Simulation summary

OFR2 gives orthorhombic IrMoRhTa (Pmmm) a conventional cell volume of 60.00 Å³ and a number of atoms in the cell of 4. DFT (r2SCAN) gives trigonal H3K2Na (P-3m1) a conventional cell volume (6 atoms) of 116.9 Å³. DFT-PBEsol predicts that Mo6Sn2O (Fm-3m) has a conventional cell volume of 548.6 Å³, a number of formula units Z of 4 and a volume per atom of 15.24 Å³. r2SCANh gives trigonal P2SrZn2 (P-3m1) a conventional cell volume of 102.4 Å³ and a number of atoms in the cell of 5. DFT-PBE gives tetragonal MgO2Zn (P-4m2) a conventional cell volume (4 atoms) of 49.08 Å³. DFT-PBE gives rock-salt scandium arsenide a conventional cell volume (Z = 4) of 165.3 Å³ and a volume per atom of 20.66 Å³. DFT (r2SCAN) predicts that monoclinic Ag2AlCr2S6 (C2/m) has a conventional cell volume (Z = 2) of 447.5 Å³ and a volume per atom of 20.34 Å³. r2SCAN+rVV10 gives KNF5 (C2/m) a conventional cell volume (Z = 4) of 427.0 Å³. rev-vdW-DF2 gives tetragonal TaF5 (tantalum pentafluoride) (P4/n) a conventional cell volume (12 atoms) of 165.9 Å³. PET-OMat-S (machine-learned potential) predicts that orthorhombic Al4TaTi (Amm2) has a conventional cell volume of 192.3 Å³ and a number of atoms in the cell of 12. r2SCAN+rVV10 predicts that trigonal AsB3P2 (P3m1) has a conventional cell volume of 147.4 Å³ and a number of atoms in the cell of 12. DFT (LDA) gives defect chalcopyrite zinc gallium selenide a conventional cell volume of 317.2 Å³ and a number of atoms in the cell of 14. hybrid DFT (HSE06) gives TlAlS2 (I-4m2) a conventional cell volume (Z = 2) of 185.8 Å³ and a volume per atom of 23.22 Å³. DFT (r2SCAN) predicts that monoclinic Al2Fe2Ge (C2/m) has a conventional cell volume of 143.5 Å³ and a number of atoms in the cell of 10. hybrid DFT (HSE06) gives monoclinic GaIn3N3Sb (Pm) a conventional cell volume of 153.2 Å³, a number of atoms in the cell of 8 and a volume per atom of 19.16 Å³. r2SCAN+rVV10 predicts that CdSn2S3 (I4/mmm) has a conventional cell volume of 278.6 Å³ and a number of formula units Z of 2. PBEsol+D3 predicts that cubic CaSO4 (calcium sulfate) (F-43m) has a conventional cell volume of 605.1 Å³, a number of formula units Z of 4 and a volume per atom of 25.21 Å³. DFT (LDA) predicts that rock-salt scandium monosulfide (Fm-3m) has a conventional cell volume of 133.2 Å³ and a number of atoms in the cell of 8. DFT-PBEsol gives tetragonal GaMg2Rh4Si (P4/mmm) a conventional cell volume (8 atoms) of 107.2 Å³. hybrid DFT (HSE06) gives cubic CuTaTiW (F-43m) a conventional cell volume (Z = 4) of 249.9 Å³. DFT (r2SCAN) gives trigonal Fe2O9RuSr3 (P-3m1) a conventional cell volume of 177.2 Å³, a number of atoms in the cell of 15 and a volume per atom of 11.81 Å³. DFT (r2SCAN) predicts that triclinic BaCaO48P12Zr8 (P-1) has a conventional cell volume of 1033 Å³ and a number of atoms in the cell of 70. DFT-PBEsol gives tetragonal HfO8VW2 (P-4m2) (remark: doubtful) a conventional cell volume (Z = 1) of 138.2 Å³. SevenNet-l3i5 (machine-learned potential) gives tetragonal MnNaP (P4/nmm) a conventional cell volume of 101.5 Å³ and a number of atoms in the cell of 6. DFT (r2SCAN) predicts that tetragonal CuO4Rh2 (I41/amd) has a conventional cell volume of 304.6 Å³ and a number of formula units Z of 4. PET-OMat-S (machine-learned potential) predicts that FePt3 (I4/mmm) has a conventional cell volume of 119.3 Å³ and a number of formula units Z of 2. DFT-PBE gives monoclinic Cl3Gd2N (C2/c) a conventional cell volume of 551.3 Å³ and a number of formula units Z of 4. BEEF-vdW gives hexagonal N6VW5 (P-6m2) a conventional cell volume of 121.8 Å³, a number of formula units Z of 1 and a volume per atom of 10.15 Å³. DFT (LDA) gives tetragonal AgCd2InO4 (I-42m) a conventional cell volume of 247.3 Å³, a number of formula units Z of 2 and a volume per atom of 15.45 Å³. RPBE predicts that monoclinic AsIn4P3 (Cm) has a conventional cell volume of 454.9 Å³ and a number of formula units Z of 2. DFT (r2SCAN) gives orthorhombic MoSi8Ti6W (Cmmm) a conventional cell volume of 461.4 Å³ and a number of formula units Z of 2. DFT-PBEsol predicts that Nb6NiAg (Pm-3) has a conventional cell volume (8 atoms) of 133.2 Å³.